Computed values

DFT (PBEsol) gives LiSr2AgO4 in P4/mmm a volume of the conventional unit cell of 108.8 Å³ and a number of atoms in the cell of 8.
DFT (r2SCAN) predicts that B2 ZnY in Pm-3m has a volume of the conventional unit cell (Z = 1) of 45.26 Å³.
r²SCAN+rVV10 predicts that KVF3 in I4/mcm has a volume of the conventional unit cell of 275.6 Å³ and a number of atoms in the cell of 20.
DFT-LDA predicts that TlInSeCl6 in I-4 has a volume of the conventional unit cell of 432.1 Å³ and a number of atoms in the cell of 18.
DFT (r2SCAN) gives La2InRhO6 in P21/c a volume of the conventional unit cell (20 atoms) of 265.2 Å³.
hybrid DFT (HSE06) gives Ga2Al2BSb5 in R3m a volume of the conventional unit cell (hexagonal axes, 30 atoms) of 806.6 Å³ and a volume per atom of 26.89 Å³.
r²SCAN+D4 gives cesium tin iodide (CsSnI3) in Pnma (remark: it relaxed far from the starting structure) a volume of the conventional unit cell of 928.2 Å³ and a number of formula units Z of 4.
SevenNet-l3i5 (machine-learned potential) gives Sc2MnAlO6 in R3 a volume of the conventional unit cell (hexagonal axes, 30 atoms) of 320.4 Å³.
DFT (PBEsol) gives chalcopyrite copper aluminum diselenide a volume of the conventional unit cell (Z = 4) of 341.4 Å³.
r²SCAN+rVV10 gives Er2TeS2 in Pnma a volume of the conventional unit cell of 466.2 Å³ and a number of formula units Z of 4.
hybrid DFT (HSE06) predicts that In2GaSb3 in C2/m has a volume of the conventional unit cell of 318.3 Å³, a number of atoms in the cell of 12 and a volume per atom of 26.53 Å³.
r²SCAN+rVV10 gives Dy7C2OI12 in P-1 a volume of the conventional unit cell (44 atoms) of 1495 Å³.
DFT (r2SCAN) gives Cu2BiSbS2F4 in Amm2 a volume of the conventional unit cell of 344.8 Å³ and a number of atoms in the cell of 20.
DFT (r2SCAN) gives CaMgIn5 in P4/mmm a volume of the conventional unit cell (Z = 1) of 183.7 Å³.
DFT-LDA predicts that LaGaZn in C2/m has a volume of the conventional unit cell of 254.1 Å³, a number of atoms in the cell of 12 and a volume per atom of 21.17 Å³.
HSEsol gives Au2Ga2Te3Se in C2 a volume of the conventional unit cell of 442.9 Å³ and a number of formula units Z of 2.
HSEsol gives Li2Ti3Pd2AuIn3 in I-4m2 a volume of the conventional unit cell (22 atoms) of 365.4 Å³.
r²SCAN+rVV10 gives Ag5Fe3In2S10 in Pm a volume of the conventional unit cell (Z = 1) of 438.0 Å³.
DFT (PBE) gives Ba3IrN3 in P63/m a volume of the conventional unit cell (Z = 2) of 321.7 Å³.
MACE-MPA-0 (machine-learned potential) predicts that Hf2TiSnO8 in P2 has a volume of the conventional unit cell of 163.0 Å³ and a number of formula units Z of 1.
r²SCAN+U gives RbTlFeCrVO5(PO4) in C2/m a volume of the conventional unit cell of 871.2 Å³ and a number of formula units Z of 4.
r²SCAN+SOC predicts that Ta4Nb3 in P6/mmm has a volume of the conventional unit cell (7 atoms) of 129.1 Å³.
rMS-RPBEl predicts that WAs4 in C2/c has a volume of the conventional unit cell of 395.4 Å³ and a number of atoms in the cell of 20.
DFT (r2SCAN) gives Bi2O2Se in I4/mmm a volume of the conventional unit cell (10 atoms) of 186.5 Å³.